| Crystal | Space group | Functional | Result |
|---|---|---|---|
| AgAl<sub>9</sub>Sc<sub>2</sub> | P4/mmm, tetragonal | r²SCAN | unit-cell volume (Z = 1) 202.7 Å³; volume per atom 16.89 Å³ |
| C<sub>6</sub>Cu<sub>3</sub>Ge<sub>2</sub>Li<sub>4</sub> | P-3m1, trigonal | r²SCAN | conventional cell volume (Z = 1) 196.2 Å³ |
| Sc2RhZn3 | R-3m | PET-OMat-S (machine-learned potential) | unit cell volume (hexagonal axes) 299.8 Å³; number of formula units Z 3 |
| F<sub>15</sub>NdZr<sub>3</sub> | R3m, rhombohedral | r²SCAN | conventional cell volume (hexagonal axes) 808.3 Å³; number of formula units Z 3; volume per atom 14.18 Å³ |
| AuIn2 | Fm-3m | SevenNet-0 (machine-learned potential) | cell volume V (12 atoms) 299.4 Å³ |
| CoRh<sub>2</sub>Se<sub>6</sub> | C2/m, monoclinic | MACE-MPA-0 (machine-learned potential) | conventional cell volume 342.7 Å³; number of atoms in the cell 18 |
| AgSn | P4mm, tetragonal | DFT-LDA | conventional cell volume (Z = 3) 124.5 Å³ |
| CoNiSn<sub>4</sub> | R-3m, rhombohedral | r²SCAN | unit-cell volume (hexagonal axes) 352.8 Å³; number of formula units Z 3; volume per atom 19.60 Å³ |